First-principles data

Q: What does r2SCAN+rVV10, for the best-conducting or the mean polarisation give for tetragonal LiSb$_{2}$Tl (space group P4/mmm, No. 123)?
A: The energy ħω_pl of the lowest plasma resonance (highest-conductivity or mean polarisation) is 12.01 eV.

Q: What does r2SCAN+rVV10, for the best-conducting or the mean polarisation give for rhombohedral PtTe (space group R-3m, No. 166)?
A: The energy ħω_pl of the lowest plasma resonance (highest-conductivity or mean polarisation) is 15.12 eV.

Q: What does r2SCAN, for the best-conducting or the mean polarisation give for cubic AcAu$_{2}$In (space group Fm-3m, No. 225)?
A: The energy ħω_pl of the lowest plasma resonance (highest-conductivity or mean polarisation) is 11.92 eV.

Task: estimate the r2SCAN, for the best-conducting or the mean polarisation result for orthorhombic AlCuMg (space group Cmcm, No. 63).
Answer: energy ħω_pl of the lowest plasma resonance (highest-conductivity or mean polarisation) 14.35 eV

Q: What does r2SCAN+rVV10, for the best-conducting or the mean polarisation give for trigonal LiS$_{6}$TaTi$_{2}$ (space group P-3m1, No. 164)?
A: The energy ħω_pl of the lowest plasma resonance (highest-conductivity or mean polarisation) is 1.01 eV.

Q: What does PBEsol, for the best-conducting or the mean polarisation give for tetragonal ordered PtIn$_{1.5}$Al$_{0.5}$ (space group I-42d, No. 122) (wavelength: 633, thickness: 10) (remark: above a zero of ε1 at 2.54 eV that is too damped to count)?
A: The energy ħω_pl of the lowest plasma resonance (highest-conductivity or mean polarisation) is 13.50 eV.

Task: estimate the r2SCAN, for the best-conducting or the mean polarisation result for rhombohedral CdP$_{5}$Sn$_{3}$Y (space group R3m, No. 160).
Answer: energy ħω_pl of the lowest plasma resonance (highest-conductivity or mean polarisation) 16.33 eV

Q: What does r2SCAN+rVV10, for the best-conducting or the mean polarisation give for tetragonal LiPo$_{3}$Sr (space group P4/nmm, No. 129)?
A: The energy ħω_pl of the lowest plasma resonance (highest-conductivity or mean polarisation) is 2.72 eV.

Q: What does r2SCAN, for the best-conducting or the mean polarisation give for hexagonal B$_{4}$CaMg (space group P6/mmm, No. 191) (remark: above a zero of ε1 at 3.17 eV that is too damped to count)?
A: The energy ħω_pl of the lowest plasma resonance (highest-conductivity or mean polarisation) is 17.90 eV.

Q: What does r2SCAN+rVV10, for the best-conducting or the mean polarisation give for orthorhombic CaPtSi (space group Pnma, No. 62)?
A: The energy ħω_pl of the lowest plasma resonance (highest-conductivity or mean polarisation) is 15.65 eV.

Q: What does PBEsol, for the best-conducting or the mean polarisation give for rhombohedral BaCu$_{2}$Si (space group R-3m, No. 166) (wavelength: 555, thickness: 10) (remark: above a zero of ε1 at 3.08 eV that is too damped to count)?
A: The energy ħω_pl of the lowest plasma resonance (highest-conductivity or mean polarisation) is 10.65 eV.

Task: estimate the r2SCAN, for the best-conducting or the mean polarisation result for hexagonal PPt$_{2}$Sr (space group P6$_{2}$22, No. 180).
Answer: energy ħω_pl of the lowest plasma resonance (highest-conductivity or mean polarisation) 12.15 eV

Task: estimate the r2SCAN, for the best-conducting or the mean polarisation result for SrBi3 (space group Pm-3m).
Answer: energy ħω_pl of the lowest plasma resonance (highest-conductivity or mean polarisation) 12.43 eV

Task: estimate the r2SCAN+rVV10, for the best-conducting or the mean polarisation result for cubic MgTe$_{3}$ (space group Im-3m, No. 229).
Answer: energy ħω_pl of the lowest plasma resonance (highest-conductivity or mean polarisation) 16.85 eV

Task: estimate the r2SCAN, for the best-conducting or the mean polarisation result for tetragonal CoGa$_{5}$Y (space group P4/mmm, No. 123) (remark: above a zero of ε1 at 1.43 eV that is too damped to count).
Answer: energy ħω_pl of the lowest plasma resonance (highest-conductivity or mean polarisation) 14.85 eV

Task: estimate the r2SCAN, for the best-conducting or the mean polarisation result for tetragonal In$_{2}$KSn$_{2}$ (space group I4/mmm, No. 139) (remark: above a zero of ε1 at 0.96 eV that is too damped to count).
Answer: energy ħω_pl of the lowest plasma resonance (highest-conductivity or mean polarisation) 10.87 eV